## BaPt(BO3)2 (R-3)
r2SCAN shifted to the HSE06 gap results
real part of the refractive index at 589 nm with the electric field perpendicular to c: 2.10
refractive index for 589 nm light polarised parallel to the c-axis: 1.89

## triclinic C20H18N2O6 (P-1, no. 2)
r2SCAN+rVV10 results
nitrogen 2p occupation number per atom: 3.1
DOS-weighted average of E − E_VBM over occupied N 2p states: -5.51 eV